Computed values

| formula | space group | method | remark | result |
|---|---|---|---|---|
| Na3Mn3BiP2 | #59 | r²SCAN+rVV10 | - | unit cell volume 373.3 Å³; number of formula units Z 2 |
| Ruddlesden-Popper Ba3Zr2S7 | #136 | optB86b-vdW | - | unit cell volume (48 atoms) 1268 Å³ |
| V4N5 | #87 | r2SCAN | - | unit cell volume (18 atoms) 162.0 Å³; volume per atom 9.000 Å³ |
| Cd2SnSe4 | I-4 | r²SCAN+rVV10 | - | unit cell volume (Z = 2) 394.5 Å³ |
| YGa3 | I4/mmm | r2SCAN | - | unit cell volume (Z = 8) 625.2 Å³ |
| CdZnSe2 | #160 | MACE-MPA-0 (machine-learned potential) | - | unit cell volume (hexagonal axes) 322.2 Å³; number of atoms in the cell 12 |
| Sc3OsRuAu | I4/mmm | SCAN+rVV10 | - | unit cell volume (Z = 4) 406.5 Å³; volume per atom 16.94 Å³ |
| Zn4SSeTe2 | #38 | r²SCAN+SOC | - | unit cell volume (16 atoms) 395.4 Å³ |
| Li2GeSe3 | #9 | r2SCAN | - | unit cell volume 567.8 Å³; number of atoms in the cell 24 |
| phenacite-type trigermanium tetranitride | - | r2SCAN | - | unit cell volume (Z = 2) 172.6 Å³ |
| Ti2SnS5 | #12 | r²SCAN+rVV10 | - | unit cell volume 697.0 Å³; number of formula units Z 4 |
| KLiSO4 | P63 | MACE-MPA-0 (machine-learned potential) | - | unit cell volume (14 atoms) 209.8 Å³ |
| CrPd3Pt | #8 | r2SCAN | - | unit cell volume 148.7 Å³; number of formula units Z 2 |
| Rb2KTlCl4 | #160 | r²SCAN+rVV10 | - | unit cell volume (hexagonal axes) 673.7 Å³; number of formula units Z 3 |
| LiLaRu2O6 | #44 | r2SCAN | - | unit cell volume (Z = 2) 228.0 Å³ |
| eta-AuSn4 | #68 | HSE12+SOC | - | unit cell volume (Z = 4) 502.1 Å³ |
| Co3Al2GeO8 | Imm2 | r2SCAN | doubtful | unit cell volume 273.8 Å³; number of formula units Z 2 |
| Li2Cu2MgZnCr2O8 | #10 | r²SCAN+U | - | unit cell volume (16 atoms) 147.0 Å³ |
| NaBa3Ge5 | Fdd2 | HSE06 | - | unit cell volume (72 atoms) 2076 Å³; volume per atom 28.84 Å³ |
| Ag2SnSbS4 | #10 | PET-OMat-S (machine-learned potential) | - | unit cell volume (8 atoms) 169.7 Å³ |
| MgCuNF | #156 | SevenNet-0 (machine-learned potential) | - | unit cell volume 54.95 Å³; number of atoms in the cell 4 |
| MgPb2SnTe2S2 | #10 | TM | - | unit cell volume (8 atoms) 219.8 Å³ |
| TiNbB2 | #123 | PET-MAD-S 1.6 (machine-learned potential) | - | unit cell volume (4 atoms) 48.09 Å³ |
| hafnium(IV) silicate | #166 | PBEsol | - | unit cell volume (hexagonal axes) 166.5 Å³; number of formula units Z 3 |
| Sr2CuO2Br | #166 | r2SCAN | - | unit cell volume (hexagonal axes) 401.0 Å³; number of formula units Z 3; volume per atom 22.28 Å³ |
| lanthanum orthotantalate | #115 | r2SCAN | - | unit cell volume 75.18 Å³; number of formula units Z 1 |
| Fe3Co8Ni2 | #12 | SevenNet-0 (machine-learned potential) | - | unit cell volume 282.7 Å³; number of atoms in the cell 26; volume per atom 10.87 Å³ |
| K2IBr3 | #12 | MACE-MPA-0 (machine-learned potential) | - | unit cell volume 548.9 Å³; number of formula units Z 2 |
| RuRh3Al4 | #47 | r2SCAN | - | unit cell volume 105.4 Å³; number of formula units Z 1 |
| Sc3IrRh2Sn3 | #189 | r2SCAN | - | unit cell volume (9 atoms) 170.7 Å³ |
| Rh6Sn5B2 | P-62m | r2SCAN | - | unit cell volume 211.2 Å³; number of formula units Z 1; volume per atom 16.25 Å³ |
| Ru2Ni2Cu | #139 | r2SCAN | - | unit cell volume 119.4 Å³; number of atoms in the cell 10; volume per atom 11.94 Å³ |